DFT results

crystal & space group & theory & remark & result \\
\hline
monoclinic MnSb2S4 & C2/m & r²SCAN+rVV10 & - & total magnetic moment per formula unit 0.00 μB \\
HfK2O3 & Immm & r2SCAN & - & total magnetic moment 0.00 μB/formula unit \\
BaCuO2 & P3121 & r²SCAN+U & the magnetic order is undecided & total magnetic moment per formula unit 1.0 μB \\
iron diboride (FeB2) & P6/mmm & SOGGA11 & doubtful: it relaxed to a cell whose proportions differ from the given one's by over 8% & magnetic moment 2.47 μB/formula unit \\
Ru3ThB & Pm-3m & r2SCAN & - & magnetic moment 0.00 μB/formula unit \\
BaNbMnBi2 & I-4m2 & PBEsol & another spin order may be lower & magnetic moment per formula unit 1.93 μB \\
tetragonal KO2 & I4/mmm & revTPSS & in its own antiferromagnetic order & magnetic moment 0.00 μB per formula unit \\
tetramanganese nitride (Mn4N) & Pm-3m & PBE & doubtful & total magnetic moment per formula unit 1.44 μB \\